DFT results

Ga2Au4Mg2Sr3 (P-3m1, trigonal), neutral v_Au center (4-fold site), 33-atom simulation cell, with respect to the elemental phases by mBEEF (remark: doubtful: it includes the strain energy of another functional's geometry) -> formation energy 1.8 eV
CuAg2PS4 (I-4, tetragonal) by DFT (r2SCAN) -> elastic constant (C16) -3.1 GPa
YMn2O5 (Pbam) by r2SCAN+U -> specific heat at 300 K 0.534 J/(g K)
GaCuTi4N2 (P-6m2, hexagonal), Au_Cu center, 1 of 4 replaced by GAM -> substitution energy -0.7 eV